KLi₂AsBr₆ in R3̄, #148 | DFT (PBEsol) | cell volume (hexagonal axes): 902.9 Å³ | number of atoms in the cell: 30
intermetallic Ba<sub>4</sub>MgIn in P4/mmm | SCAN+rVV10 | cell volume (6 atoms): 285.2 Å³
intermetallic ZrCo<sub>5</sub> in F-43m | r2SCAN meta-GGA | conventional cell volume (Z = 4): 303.1 Å³
Cs3KAg2Sb2 in Pm | TPSS | conventional cell volume: 330.2 Å³ | number of formula units Z: 1
W2Mo2Se5Te3 in P3m1 | PET-OMat-S+D3(BJ) (machine-learned potential) | volume of the conventional unit cell: 258.0 Å³ | number of formula units Z: 1
Ga2SbSe2 in R-3m | r²SCAN+rVV10 | volume of the unit cell (hexagonal axes, 30 atoms): 813.0 Å³ | volume per atom: 27.10 Å³
LiIr<sub>6</sub>P<sub>4</sub> (lithium iridium phosphide) in P-6m2 | DFT (PBE) | unit cell volume: 156.4 Å³ | number of formula units Z: 1
CrVMoO<sub>7</sub> (chromium vanadium molybdenum oxide) in P-1 | HSE06 hybrid DFT | unit-cell volume (Z = 2): 279.4 Å³
intermetallic LaPt in P6<sub>3</sub>/mmc | DFT (PBEsol) | unit cell volume: 102.5 Å³ | number of atoms in the cell: 4
MgHg2S3 in Cc | PBEsol+D3(BJ) | unit cell volume: 573.7 Å³ | number of formula units Z: 4
CsRbCoF4 in Pnma | PBE+U | conventional cell volume (28 atoms): 610.7 Å³
NaCa<sub>2</sub>ScS<sub>4</sub> (sodium calcium scandium sulfide) in Cmmm | r²SCAN+rVV10 | conventional cell volume (16 atoms): 343.4 Å³